DFT results

Crystal	Symmetry	Method	Cell volume V (hexagonal axes) [Å³]	Number of atoms in the cell
Sr2SeI2	R-3m	LDA	535.1	15